Computed values

When Sc5Th2Zr3C3N7 (Cm) is calculated with r2SCAN, the volume of the conventional unit cell is 534.8 Å³, the number of atoms in the cell is 40 and the volume per atom is 13.37 Å³.
We ran HSE06 on LaYCuZn (F-43m, #216) and found that its volume of the conventional unit cell is 388.2 Å³, its number of atoms in the cell is 16 and its volume per atom is 24.26 Å³.
When FeCoB2 (Pmc2_1, #26) is calculated with PET-OMat-S (machine-learned potential), the cell volume is 62.73 Å³, the number of formula units Z is 2 and the volume per atom is 7.841 Å³.
When CsRb3Pb2Sn2 (Pm, #6) is calculated with LDA, the conventional cell volume is 318.6 Å³ and the number of atoms in the cell is 8.
We ran r2SCAN on Y3Au2Ge (P4/mmm, #123) and found that its unit cell volume (Z = 1) is 137.8 Å³.
When TaWSiC3 (P3m1, #156) is calculated with r2SCAN, the cell volume (Z = 1) is 74.30 Å³.
We ran GFN1-xTB (tight binding) on Ga3AlP2As2 (Fmm2) and found that its volume of the conventional unit cell is 1453 Å³, its number of formula units Z is 8 and its volume per atom is 22.70 Å³.
When Hf2NbAl (P4/mmm, #123) is calculated with r2SCAN, the volume of the conventional unit cell (Z = 1) is 77.13 Å³.
We ran r2SCAN on InAl5P6 (C222) and found that its unit cell volume (24 atoms) is 509.9 Å³.
When Zr2PtCo3Si4 (P-4m2) is calculated with PBEsol, the unit-cell volume is 137.4 Å³ and the number of formula units Z is 1.
We ran r2SCAN on 1T-ZrSe2 and found that its volume of the conventional unit cell is 80.67 Å³ and its number of atoms in the cell is 3.
We ran PBEsol on Zr5Si2C3 (R-3m, #166) and found that its conventional cell volume (hexagonal axes, 30 atoms) is 456.6 Å³ and its volume per atom is 15.22 Å³.
When Sr3CaLi2 (P4/mmm) is calculated with r2SCAN, the cell volume V is 255.5 Å³, the number of formula units Z is 1 and the volume per atom is 42.58 Å³.
When V8GeSi8As7 (P4mm) is calculated with r2SCAN, the cell volume V (Z = 1) is 341.8 Å³.
We ran PBE on HfNbC2 (P-6m2) and found that its volume of the conventional unit cell is 49.48 Å³, its number of formula units Z is 1 and its volume per atom is 12.37 Å³.
We ran SevenNet-l3i5 (machine-learned potential) on rock salt NaCl (Fm-3m, #225) and found that its cell volume (8 atoms) is 184.3 Å³ and its volume per atom is 23.04 Å³.